Crystal, Symmetry, Functional, Cell volume V [Å³], Number of formula units Z
tetragonal Sc2Si4V3, P41212, DFT (r2SCAN), 533.2, 4